DFT results

## GdMgNi4 (space group F-43m)
r²SCAN results
volume of the conventional unit cell: 337.9 Å³
number of formula units Z: 4
volume per atom: 14.08 Å³

## BAl2InN3P (space group Amm2)
r2SCAN+rVV10 results
unit-cell volume: 195.5 Å³
number of atoms in the cell: 16
volume per atom: 12.22 Å³

## Au2AgGe (space group Amm2)
r²SCAN results
volume of the conventional unit cell (Z = 4): 283.0 Å³
volume per atom: 17.69 Å³

## KBBF (KBe2BO3F2)
MACE-MPA-0 (machine-learned potential) results
volume of the conventional unit cell (hexagonal axes): 345.0 Å³
number of atoms in the cell: 27
volume per atom: 12.78 Å³

## tetragonal yttrium niobate
LDA results
unit cell volume: 282.3 Å³
number of atoms in the cell: 24

## LaBeCl5 (space group P-1)
r2SCAN+rVV10 results
unit cell volume: 353.4 Å³
number of atoms in the cell: 14
volume per atom: 25.24 Å³

## La2CoNiTe6 (space group R-3)
MACE-MPA-0 (machine-learned potential) results
volume of the unit cell (hexagonal axes): 793.9 Å³
number of formula units Z: 3

## rock salt zirconium nitride (space group Fm-3m)
revTPSS results
unit-cell volume: 96.27 Å³
number of atoms in the cell: 8

## HfZrTaNbSn2 (space group Ama2)
PBEsol results
cell volume V: 492.1 Å³
number of formula units Z: 4
volume per atom: 20.50 Å³

## Ta3Nb2CrC6 (space group P3m1)
PET-OMat-S (machine-learned potential) results
volume of the unit cell: 130.9 Å³
number of formula units Z: 1

## Nb4TaC2N3 (space group P-6m2)
HSEsol results
volume of the conventional unit cell (Z = 1): 107.5 Å³

## BiSO3F (space group P2_1/m)
SevenNet-l3i5 (machine-learned potential) results
volume of the unit cell (12 atoms): 216.4 Å³

## anatase-type tin dioxide (space group I4_1/amd)
MACE-MPA-0 (machine-learned potential) results
volume of the conventional unit cell (12 atoms): 169.4 Å³
volume per atom: 14.12 Å³

## RhSiTe (space group P2_1/c)
r²SCAN results
conventional cell volume: 231.2 Å³
number of atoms in the cell: 12
volume per atom: 19.27 Å³

## YInSe3 (space group R3m)
r2SCAN+rVV10 results
unit-cell volume (hexagonal axes, 15 atoms): 429.1 Å³

## Cs2Pb2Te3 (space group I213)
r²SCAN results
cell volume V (28 atoms): 1609 Å³